Simulation summary

- K3Sc2NpTe6 (space group #12): r2SCAN+rVV10 average partial charge on potassium by Bader partitioning 0.79 e, average partial charge on scandium by Bader partitioning 1.72 e, average partial charge on neptunium by Bader partitioning 1.67 e, average partial charge on tellurium by Bader partitioning -1.25 e
- UTc2Cu (space group #123): r²SCAN average partial charge on uranium by Bader partitioning 0.90 e, average partial charge on technetium by Bader partitioning -0.29 e, average partial charge on copper by Bader partitioning -0.33 e
- Tl3Bi2CrTe6 (space group #12): r2SCAN+rVV10 average partial charge on thallium by Bader partitioning 0.45 e, average partial charge on bismuth by Bader partitioning 0.80 e, average partial charge on chromium by Bader partitioning 1.05 e, average partial charge on tellurium by Bader partitioning -0.67 e
- Na2Ba6Nb2O9(PO4)2 (space group #164): r²SCAN average partial charge on sodium by Bader partitioning 0.88 e, average partial charge on barium by Bader partitioning 1.62 e, average partial charge on niobium by Bader partitioning 2.79 e, average partial charge on phosphorus by Bader partitioning 3.84 e, average partial charge on oxygen by Bader partitioning -1.45 e
- Sc4InSnN (space group Cmcm): r²SCAN average partial charge on scandium by Bader partitioning 1.52 e, average partial charge on indium by Bader partitioning -2.04 e, average partial charge on tin by Bader partitioning -2.06 e, average partial charge on nitrogen by Bader partitioning -2.00 e
- BaPd2AuP (space group P4/nmm): r²SCAN average partial charge on barium by Bader partitioning 1.36 e, average partial charge on palladium by Bader partitioning -0.24 e, average partial charge on gold by Bader partitioning -0.50 e, average partial charge on phosphorus by Bader partitioning -0.39 e
- W2Co3P (space group #194): r²SCAN average partial charge on tungsten by Bader partitioning 0.67 e, average partial charge on cobalt by Bader partitioning -0.22 e, average partial charge on phosphorus by Bader partitioning -0.68 e
- C20H14CdO10 (space group #2): r2SCAN+rVV10 average partial charge on cadmium by Bader partitioning 1.44 e, average partial charge on hydrogen by Bader partitioning 0.26 e, average partial charge on carbon by Bader partitioning 0.37 e, average partial charge on oxygen by Bader partitioning -1.24 e
- Au2Se3 (space group #15): r2SCAN+rVV10 average partial charge on gold by Bader partitioning 0.16 e, average partial charge on selenium by Bader partitioning -0.11 e
- Na5Co2S5 (space group #107): r²SCAN average partial charge on sodium by Bader partitioning 0.85 e, average partial charge on cobalt by Bader partitioning 0.87 e, average partial charge on sulfur by Bader partitioning -1.20 e
- Cs2(SeH)I (space group #11): r2SCAN+rVV10 average partial charge on cesium by Bader partitioning 0.80 e, average partial charge on hydrogen by Bader partitioning -0.15 e, average partial charge on selenium by Bader partitioning -0.68 e, average partial charge on iodine by Bader partitioning -0.78 e
- Ni7In2GaAs2 (space group #12): r²SCAN average partial charge on nickel by Bader partitioning -0.13 e, average partial charge on indium by Bader partitioning 0.49 e, average partial charge on gallium by Bader partitioning 0.43 e, average partial charge on arsenic by Bader partitioning -0.23 e
- Li3AlSb2 (space group #72): r²SCAN average partial charge on lithium by Bader partitioning 0.88 e, average partial charge on aluminum by Bader partitioning 1.63 e, average partial charge on antimony by Bader partitioning -2.13 e
- ScHf2Ga9 (space group P4/mmm): r²SCAN average partial charge on scandium by Bader partitioning 1.40 e, average partial charge on hafnium by Bader partitioning 1.31 e, average partial charge on gallium by Bader partitioning -0.45 e
- CoP4O12 (space group #4): r2SCAN+U average partial charge on cobalt by Bader partitioning 1.92 e, average partial charge on phosphorus by Bader partitioning 3.88 e, average partial charge on oxygen by Bader partitioning -1.45 e
- K2HBO2 (space group #36): r²SCAN average partial charge on potassium by Bader partitioning 0.85 e, average partial charge on hydrogen by Bader partitioning -0.71 e, average partial charge on boron by Bader partitioning 2.24 e, average partial charge on oxygen by Bader partitioning -1.61 e
- PdCu14Ge (space group #38): r²SCAN average partial charge on palladium by Bader partitioning -0.43 e, average partial charge on copper by Bader partitioning 0.02 e, average partial charge on germanium by Bader partitioning 0.08 e
- C17H11BCl2F2N2O2 (space group #2): r2SCAN+rVV10 average partial charge on carbon by Bader partitioning 0.24 e, average partial charge on hydrogen by Bader partitioning 0.09 e, average partial charge on boron by Bader partitioning 2.43 e, average partial charge on oxygen by Bader partitioning -1.19 e, average partial charge on nitrogen by Bader partitioning -1.50 e, average partial charge on chlorine by Bader partitioning -0.16 e
- CuCrW2O8 (space group C2/c): r2SCAN+U average partial charge on copper by Bader partitioning 1.01 e, average partial charge on chromium by Bader partitioning 1.95 e, average partial charge on tungsten by Bader partitioning 3.12 e, average partial charge on oxygen by Bader partitioning -1.15 e
- ordered Hg0.8Zn0.2Te (space group #160): r2SCAN+rVV10 average partial charge on mercury by Bader partitioning 0.16 e, average partial charge on zinc by Bader partitioning 0.61 e, average partial charge on tellurium by Bader partitioning -0.25 e
- Ca2NiIrN2 (space group #47): r²SCAN average partial charge on calcium by Bader partitioning 1.46 e, average partial charge on nickel by Bader partitioning 0.12 e, average partial charge on iridium by Bader partitioning -0.18 e, average partial charge on nitrogen by Bader partitioning -1.42 e
- Ba9La3Mg5Nb7O36 (space group #25): r²SCAN average partial charge on barium by Bader partitioning 1.58 e, average partial charge on lanthanum by Bader partitioning 2.17 e, average partial charge on magnesium by Bader partitioning 1.76 e, average partial charge on niobium by Bader partitioning 2.82 e, average partial charge on oxygen by Bader partitioning -1.37 e
- RbCaCeBr6 (space group P-31c): r2SCAN+U average partial charge on rubidium by Bader partitioning 0.88 e, average partial charge on calcium by Bader partitioning 1.57 e, average partial charge on cerium by Bader partitioning 2.01 e, average partial charge on bromine by Bader partitioning -0.74 e
- Pd3Bi (space group #194): r²SCAN average partial charge on palladium by Bader partitioning -0.21 e, average partial charge on bismuth by Bader partitioning 0.63 e
- Y3SbAs2 (space group #71): r2SCAN+rVV10 average partial charge on yttrium by Bader partitioning 1.79 e, average partial charge on antimony by Bader partitioning -1.70 e, average partial charge on arsenic by Bader partitioning -1.84 e
- K4LiCu3F12 (space group #229): r²SCAN average partial charge on potassium by Bader partitioning 0.90 e, average partial charge on lithium by Bader partitioning 0.93 e, average partial charge on copper by Bader partitioning 1.53 e, average partial charge on fluorine by Bader partitioning -0.76 e
- Sc5PS4 (space group Immm): r²SCAN average partial charge on scandium by Bader partitioning 1.65 e, average partial charge on phosphorus by Bader partitioning -1.91 e, average partial charge on sulfur by Bader partitioning -1.59 e
- C6H11N7O4 (space group #2): r2SCAN+rVV10 average partial charge on carbon by Bader partitioning 1.43 e, average partial charge on hydrogen by Bader partitioning 0.53 e, average partial charge on oxygen by Bader partitioning -1.27 e, average partial charge on nitrogen by Bader partitioning -1.33 e
- Sr2In4Ga3Al (space group #115): r²SCAN average partial charge on strontium by Bader partitioning 1.40 e, average partial charge on indium by Bader partitioning -0.43 e, average partial charge on gallium by Bader partitioning -0.50 e, average partial charge on aluminum by Bader partitioning 0.40 e
- Zr4IrCu (space group P4/mmm): r²SCAN average partial charge on zirconium by Bader partitioning 0.85 e, average partial charge on iridium by Bader partitioning -1.93 e, average partial charge on copper by Bader partitioning -1.21 e
- CuAgSb (space group #216): r²SCAN average partial charge on copper by Bader partitioning 0.00 e, average partial charge on silver by Bader partitioning 0.01 e, average partial charge on antimony by Bader partitioning 0.00 e
- CaMnInBr5 (space group #15): r2SCAN+U+rVV10 average partial charge on calcium by Bader partitioning 1.57 e, average partial charge on manganese by Bader partitioning 1.32 e, average partial charge on indium by Bader partitioning 0.77 e, average partial charge on bromine by Bader partitioning -0.73 e